DFT results

r2SCAN+rVV10 with HSE06 band edges predicts that a C-on-P substitution (C_P) in CuP10 in P-1, #2 (2i site, fractional coordinates 0.17, 0.13, 0.01, growth regime where this defect forms most readily) has a ΔHf (EF = E_VBM + Eg/2) of 1.87 eV.